According to r2SCAN meta-GGA, orthorhombic PdNiV (space group Pmmm, No. 47) has a principal component of the electric field gradient at the nickel site of 2.98 ×10²¹ V/m², an asymmetry parameter of the electric field gradient at Ni of 0.84, an absolute value of eQV_zz/h at the nickel nucleus of 11.7 MHz, a highest Ni NQR frequency of 6.50 MHz, a principal component of the electric field gradient at the palladium site of -4.31 ×10²¹ V/m² and an asymmetry parameter of the electric field gradient at Pd of 0.84.
According to r2SCAN meta-GGA, KCuF5 (space group Immm) has a principal component of the electric field gradient at the potassium site of 0.46 ×10²¹ V/m², an asymmetry parameter of the electric field gradient at K of 0.84, an absolute value of eQV_zz/h at the potassium nucleus of 0.668 MHz, a highest K NQR frequency of 0.371 MHz, a principal component of the electric field gradient at the copper site of -4.31 ×10²¹ V/m² and an asymmetry parameter of the electric field gradient at Cu of 0.11.
At the r2SCAN meta-GGA level, monoclinic ZnAg₃Ca₂ (space group Cm, No. 8) shows a principal component of the electric field gradient at the zinc site of 3.12 ×10²¹ V/m², an asymmetry parameter of the electric field gradient at Zn of 0.02, an absolute value of eQV_zz/h at the zinc nucleus of 9.20 MHz and a highest Zn NQR frequency of 2.76 MHz.
According to r2SCAN meta-GGA, rhombohedral Ga₂Au₄ScY (space group R3̄m, No. 166) has a principal component of the electric field gradient at the yttrium site of 0.11 ×10²¹ V/m², an asymmetry parameter of the electric field gradient at Y of 0.00, a principal component of the electric field gradient at the scandium site of 0.11 ×10²¹ V/m², an asymmetry parameter of the electric field gradient at Sc of 0.00, an absolute value of eQV_zz/h at the scandium nucleus of 0.606 MHz and a highest Sc NQR frequency of 0.130 MHz.
According to r2SCAN meta-GGA, rhombohedral Ni₇Ca₃C₂ (space group R3̄m, No. 166) has a principal component of the electric field gradient at the carbon site of 0.37 ×10²¹ V/m² and an asymmetry parameter of the electric field gradient at C of 0.00.
At the r2SCAN+rVV10 level, monoclinic MgAgLaTe₃ (space group P2₁/m, No. 11) shows a principal component of the electric field gradient at the silver site of 1.24 ×10²¹ V/m², an asymmetry parameter of the electric field gradient at Ag of 0.29, a principal component of the electric field gradient at the lanthanum site of -7.05 ×10²¹ V/m², an asymmetry parameter of the electric field gradient at La of 0.33, an absolute value of eQV_zz/h at the lanthanum nucleus of 35.1 MHz and a highest La NQR frequency of 7.44 MHz.
According to r2SCAN+rVV10, C6H7NO2 (space group P-1) has a principal component of the electric field gradient at the nitrogen site of -8.28 ×10²¹ V/m², an asymmetry parameter of the electric field gradient at N of 0.24, an absolute value of eQV_zz/h at the nitrogen nucleus of 4.09 MHz and a highest N NQR frequency of 3.32 MHz.
According to r2SCAN meta-GGA, triclinic CuPtLa₃ (space group P1̄, No. 2) has a principal component of the electric field gradient at the copper site of 6.67 ×10²¹ V/m², an asymmetry parameter of the electric field gradient at Cu of 0.64, an absolute value of eQV_zz/h at the copper nucleus of 35.5 MHz and a highest Cu NQR frequency of 18.9 MHz.
According to r2SCAN meta-GGA, FeRuP (space group Pnma) has a principal component of the electric field gradient at the phosphorus site of -2.08 ×10²¹ V/m² and an asymmetry parameter of the electric field gradient at P of 0.80.
At the r2SCAN meta-GGA level, AgRhSe2 (space group P63/mmc) shows a principal component of the electric field gradient at the silver site of -18.7 ×10²¹ V/m², an asymmetry parameter of the electric field gradient at Ag of 0.00, a principal component of the electric field gradient at the rhodium site of 5.11 ×10²¹ V/m², an asymmetry parameter of the electric field gradient at Rh of 0.00, a principal component of the electric field gradient at the selenium site of 4.76 ×10²¹ V/m² and an asymmetry parameter of the electric field gradient at Se of 0.00.
At the r2SCAN meta-GGA level, hexagonal Zn₃Sr₂Ba₂Si₅ (space group P6̄m2, No. 187) shows a principal component of the electric field gradient at the barium site of -5.44 ×10²¹ V/m², an asymmetry parameter of the electric field gradient at Ba of 0.00, an absolute value of eQV_zz/h at the barium nucleus of 31.1 MHz, a highest Ba NQR frequency of 15.5 MHz, a principal component of the electric field gradient at the strontium site of -1.41 ×10²¹ V/m² and an asymmetry parameter of the electric field gradient at Sr of 0.00.
At the r2SCAN meta-GGA level, orthorhombic AuGeS (space group Pmn2₁, No. 31) shows a principal component of the electric field gradient at the germanium site of 4.00 ×10²¹ V/m², an asymmetry parameter of the electric field gradient at Ge of 0.86, an absolute value of eQV_zz/h at the germanium nucleus of 19.0 MHz, a highest Ge NQR frequency of 2.97 MHz, a principal component of the electric field gradient at the sulfur site of -5.83 ×10²¹ V/m² and an asymmetry parameter of the electric field gradient at S of 0.67.
At the r2SCAN meta-GGA level, tetragonal InZn₂Rh₄Hf (space group P4/mmm, No. 123) shows a principal component of the electric field gradient at the hafnium site of 0.63 ×10²¹ V/m², an asymmetry parameter of the electric field gradient at Hf of 0.00, an absolute value of eQV_zz/h at the hafnium nucleus of 51.2 MHz, a highest Hf NQR frequency of 11.0 MHz, a principal component of the electric field gradient at the rhodium site of -2.82 ×10²¹ V/m² and an asymmetry parameter of the electric field gradient at Rh of 0.53.
According to r2SCAN meta-GGA, orthorhombic RhPd₂Se₂ (space group Ibam, No. 72) has a principal component of the electric field gradient at the rhodium site of 4.28 ×10²¹ V/m², an asymmetry parameter of the electric field gradient at Rh of 0.16, a principal component of the electric field gradient at the selenium site of -7.74 ×10²¹ V/m² and an asymmetry parameter of the electric field gradient at Se of 0.75.
According to r2SCAN meta-GGA, orthorhombic Pd₃Mg₂Sc (space group Cmmm, No. 65) has a principal component of the electric field gradient at the scandium site of 1.07 ×10²¹ V/m², an asymmetry parameter of the electric field gradient at Sc of 0.26, an absolute value of eQV_zz/h at the scandium nucleus of 5.69 MHz and a highest Sc NQR frequency of 1.21 MHz.
At the r2SCAN meta-GGA level, orthorhombic V₂NbTlO₈ (space group Pnma, No. 62) shows a principal component of the electric field gradient at the thallium site of -7.25 ×10²¹ V/m², an asymmetry parameter of the electric field gradient at Tl of 0.65, a principal component of the electric field gradient at the niobium site of -1.57 ×10²¹ V/m², an asymmetry parameter of the electric field gradient at Nb of 0.71, an absolute value of eQV_zz/h at the niobium nucleus of 12.2 MHz and a highest Nb NQR frequency of 1.95 MHz.